Computed values

TlK2CsCl4 (P2/m) by r2SCAN → hole mass (harmonic mean over directions) 1.856 m_e, median energy of the optical transitions 9.504 eV
BaSr2Pb3Se4S2 (C2) by EV93 → hole mass (harmonic mean over directions) 0.406 m_e
C6H6N4O2 (P-1), -1% biaxial strain in the (100) plane by HISS (remark: doubtful) → hole mass (harmonic mean over directions) 4.821 m_e
Sr2Ba2SbBr5 (Immm) by vdW-DF-cx → hole mass (harmonic mean over directions) 0.559 m_e
PtBa2O4 (Pbam) by PBEsol → hole mass (harmonic mean over directions) 2.084 m_e, shear modulus (Hill average) 32.86 GPa, Young's modulus (Hill average) 88.35 GPa, Poisson's ratio (Hill average) 0.344, longitudinal speed of sound in a polycrystal 4.150 km/s
stannite InMn2CuSe4, +1% uniaxial strain along [110], other dimensions held by r2SCAN (remark: doubtful) → hole mass (harmonic mean over directions) 0.738 m_e
BiLaO4 (C2/c) by r2SCAN (remark: doubtful) → hole mass (harmonic mean over directions) 2.344 m_e
Hf2GeSiO8 (I-4) by PBEsol (remark: doubtful) → hole mass (harmonic mean over directions) 1.421 m_e